crystal	space group	system	functional	result
(101) tetragonal Cu<sub>2</sub>O surface	I4<sub>1</sub>/amd, #141	outermost layer Cu, subsurface Cu and O	DFT-r2SCAN	vertical relaxation of surface copper (negative towards the centre of the slab) -1.00 angstrom
CsTi2Cl7	P21/m	(001) surface, ending in Cs (out of CsCl3) over 3 Cl (out of CsCl3) and Ti2Cl	r2SCAN+U+rVV10	vertical relaxation of surface cesium (negative towards the centre of the slab) -0.47 angstrom
Tb2Cu2In	P4/mbm	(110) surface, ending in half a plane of In over Tb	DFT-r2SCAN	vertical relaxation of surface indium (negative towards the centre of the slab) -0.21 angstrom
(001) natisite-type Na<sub>2</sub>TiGeO<sub>5</sub> surface	-	outermost layer a half layer of Na, subsurface O	DFT-r2SCAN	vertical relaxation of surface sodium (negative towards the centre of the slab) -0.43 angstrom